{"formula": "ZnIn2O4", "sg": "Pnma", "xc": "r2SCAN", "Fröhlich α (electrons)": 1.18, "polaron binding energy for electrons [meV]": 66, "electron polaron mass [m_0]": 0.29, "Fröhlich polaron coupling constant for holes": 3.31, "h⁺ polaron binding energy [meV]": 194, "hole-polaron mass m_pol [m_0]": 3.9}
{"formula": "SrCuAuSi2", "sg": "No. 119", "xc": "r2SCAN", "absolute value of the nuclear quadrupole coupling constant of copper [MHz]": 2.71, "highest ν_NQR(Cu) [MHz]": 1.36, "silicon electric field gradient (EFG) asymmetry parameter": 0.65}
{"formula": "Fr2KTlBr6", "sg": "No. 225", "xc": "r²SCAN+rVV10", "hull distance [meV atom⁻¹]": 21, "density [g cm⁻³]": 4.99, "DFT+SOC formation energy [eV atom⁻¹]": -1.453}
{"formula": "YBO3", "sg": "No. 167", "xc": "r2SCAN", "net magnetization [μB per atom]": 0.00}
{"formula": "CdMoPoO6", "sg": "No. 113", "xc": "HSE06", "calculated band-gap energy [eV]": 4.09}
{"formula": "monoclinic HfO2", "sg": "P21/c", "case": "Lu on Hf's site next to Sc on Hf's site", "xc": "HSE06", "metastable (-1/0) charge transition level above the VBM [eV]": 1.01, "metastable (-1/0) charge transition level below the CBM [eV]": 4.68, "metastable (-2/-1) charge transition level above the VBM [eV]": 0.89, "metastable (-2/-1) charge transition level below the CBM [eV]": 4.80}
{"formula": "LaAgNiZn", "sg": "R3m", "xc": "LDA", "formation energy per atom [eV atom⁻¹]": -0.25}
{"formula": "YCoP", "sg": "P-6m2", "xc": "r2SCAN", "NN Co–P separation [Å]": 2.21, "NN Y–Co separation [Å]": 2.99}